Calculated properties

CdI2-type S2Si (P-3m1, trigonal)
functional: r2SCAN+rVV10
Vzz at the Si nucleus: -0.095 ×10²¹ V/m²
Si-site field-gradient asymmetry parameter: 0.00
Vzz at the S nucleus: -6.22 ×10²¹ V/m²
S-site field-gradient asymmetry parameter: 0.00
magnitude of the S quadrupole coupling constant: 10.4 MHz
highest nuclear quadrupole resonance frequency of sulfur: 5.22 MHz

barium hafnium palladium oxide Ba2HfPdO6 (Fm-3m, cubic)
functional: optB88-vdW
remark: doubtful
effective mass of electrons: 0.42 mₑ

Ti2NbV intermetallic (F-43m, cubic)
functional: r²SCAN
titanium 3d occupation number per atom: 2.9
barycentre of the filled part of the Ti 3d band referenced to the Fermi energy: -1.40 eV
niobium 4d occupation number per atom: 4.5
barycentre of the filled part of the Nb 4d band referenced to the Fermi energy: -1.76 eV
vanadium 3d occupation number per atom: 3.8
barycentre of the filled part of the V 3d band referenced to the Fermi energy: -1.54 eV

FeSi2 (Fm-3m), +1.5% shear strain between [110] and [001]
functional: r2SCAN-L
calculated energy band gap: 0.00 eV
experimental value: unstrained FeSi2 (β, Cmce): band gap 0.85 eV (direct)

2H-S2W(0001) slab (P6_3/mmc, hexagonal), S termination above W
functional: r2SCAN+rVV10
surface energy: 0.18 J m-2

diamond cubic Si (Fd-3m), Pt on Si's site next to S on Si's site
functional: HSE
net magnetic moment of the defect with charge +2: 0 μ_B
net magnetic moment of the defect with charge +1: 1 μ_B
net magnetic moment of the defect with charge -2: 0 μ_B

Ca5PdAu2 intermetallic (Pbam, orthorhombic)
functional: r²SCAN
Ca 3d contribution to N(EF) in states per eV per Ca atom: 0.41
Pd 4d contribution to N(EF) in states per eV per Pd atom: 0.043
Au 5d contribution to N(EF) in states per eV per Au atom: 0.031

Cu(111) on K-ended KMgF3(001) (cubic perovskite structure)
functional: r2SCAN+rVV10
remark: this method failed a lab check: a work of adhesion's change between two substrates
work of separation: 0.320 J m-2
metal–substrate work of adhesion Wa (not exceeding 2σ_metal): 0.318 J m-2
contact angle: 146 °